Computed values

| compound | space group | case | method | remark | result |
|---|---|---|---|---|---|
| Ag4SrZn | P-6m2, #187 | - | optB88-vdW | doubtful | N(E) within ~0.2 eV of E_F 0.449 states/eV per atom |
| Co4Ta2W3 | P-3m1, #164 | - | HISS | - | N(E) within ~0.2 eV of E_F 0.319 states/eV per atom; spin polarization near the Fermi level 26.00 %; largest on-site spin moment 1.981 μ_B |
| Sn2MoSiO6 | R3 | - | rVV10 | - | N(E) within ~0.2 eV of E_F 0.438 states/eV per atom; spin polarization near the Fermi level 100 %; VRH shear modulus G 17.59 GPa; Hill-averaged Young's modulus 46.82 GPa; C11 140.8 GPa; C12 100.2 GPa |
| Ge5Sn | P21/m, #11 | (001) surface, 10.1 Å thick hydrogen-passivated film | LDA | - | N(E) within ~0.2 eV of E_F 0.023 states/eV per atom |
| Cr6N2PdPt | Fm-3m, #225 | strained +6.75% in shear between [001] and [110] | optB88-vdW | - | N(E) within ~0.2 eV of E_F 1.411 states/eV per atom; largest on-site spin moment 0.007 μ_B |
| IrNi | I41/amd, #141 | (100) surface, 7.3 Å thick | vdW-DF-C09 | - | N(E) within ~0.2 eV of E_F 1.538 states/eV per atom |
| NbSe2 | P42/mnm, #136 | under 2.5 GPa | OFR2 | - | N(E) within ~0.2 eV of E_F 0.602 states/eV per atom |
| AuGa | P21/m, #11 | - | LDA | - | N(E) within ~0.2 eV of E_F 0.271 states/eV per atom |
| ScTe | P63/mmc, #194 | +1.5% equibiaxial strain in (10-10), other strain components zero | optB88-vdW | - | N(E) within ~0.2 eV of E_F 0.673 states/eV per atom; E(ε) − E(0) 5.917 meV atom⁻¹; ⟨σ_∥⟩ (tension positive) 2.187 GPa |
| AuC2SnW4 | P-6m2, #187 | - | r2SCAN+SOC | - | N(E) within ~0.2 eV of E_F 0.664 states/eV per atom |
| HfCo3Si4 | Pm | - | PBEsol | - | N(E) within ~0.2 eV of E_F 0.570 states/eV per atom |
| Au2Nb | P6/mmm, #191 | - | GW (G0W0 from PBE) | - | N(E) within ~0.2 eV of E_F 0.295 states/eV per atom; ⟨v_F⟩ 6.756 10⁵ m/s |
| FePdNi6 | P-6m2 | - | r2SCAN | - | N(E) within ~0.2 eV of E_F 1.187 states/eV per atom; spin polarization near the Fermi level -76.07 %; largest on-site spin moment 3.202 μ_B |
| Al5LuNi2 | Immm, #71 | - | SCAN+rVV10 | - | N(E) within ~0.2 eV of E_F 0.278 states/eV per atom |
| In8SnPb | C2/m | -0.8% biaxial strain in the (010) plane | r2SCAN+SOC | - | N(E) within ~0.2 eV of E_F 0.420 states/eV per atom |
| Ag3Cu2 | R-3m, #166 | - | HSE06 | - | N(E) within ~0.2 eV of E_F 0.227 states/eV per atom |
| PtRu | R-3m, #166 | (11-20) surface, 5.4 Å thick | MS-PBEl | - | N(E) within ~0.2 eV of E_F 1.570 states/eV per atom |
| Ag2LaZn3 | P6/mmm | - | MS2 | - | N(E) within ~0.2 eV of E_F 0.504 states/eV per atom |
| TiV2W | Immm | -1% biaxial strain in the (100) plane | r2SCAN | - | N(E) within ~0.2 eV of E_F 1.282 states/eV per atom; ⟨v_F⟩ 3.199 10⁵ m/s; E(ε) − E(0) 2.939 meV atom⁻¹; ⟨σ_∥⟩ (tension positive) -3.086 GPa |
| CN4Ti5 | I4/mmm, #139 | (110) surface, 6.3 Å thick | r2SCAN | - | N(E) within ~0.2 eV of E_F 0.345 states/eV per atom |
| CuPd2Pt | Cmcm, #63 | (001) surface, 7.6 Å thick | r2SCAN+rVV10 | doubtful | N(E) within ~0.2 eV of E_F 1.391 states/eV per atom |
| PtV | Pm-3m, #221 | - | rSCAN | - | N(E) within ~0.2 eV of E_F 1.264 states/eV per atom; largest on-site spin moment 2.082 μ_B |
| Fe4Si3Ti | P4/mmm, #123 | under biaxial strain of -2% in the (001) plane | PBEsol | - | N(E) within ~0.2 eV of E_F 0.248 states/eV per atom; E(ε) − E(0) 14.79 meV atom⁻¹; ⟨σ_∥⟩ (tension positive) -11.14 GPa |
| C2Hf2N3Zr3 | I4/mmm, #139 | (110) surface, 9.2 Å thick | HSE06 | - | N(E) within ~0.2 eV of E_F 0.162 states/eV per atom |